Calculated properties

Calculations on NbHfSr2O6 in P4/mmm, #123 with r2SCAN yield an incompressibility of 180 GPa. With r²SCAN with HSE06 band edges, we obtain for a V_Na center in elpasolite ScNaCs2F6 in Fm-3m, #225 (growth conditions most conducive to defect formation) (remark: further charges may be stable) an E_form at the VBM (q = +1) of 1.94 eV, an E_form at the VBM (q = 0) of 1.23 eV and an E_form at the VBM (q = -1) of 3.39 eV.